Calculated properties

## ordered Ca5Mg0.5Cd0.5 (space group I4/mmm, No. 139)
DFT (PBEsol) results
longitudinal speed of sound in a polycrystal: 4.188 km/s
transverse speed of sound in a polycrystal: 2.358 km/s
elastic Debye temperature: 235.3 K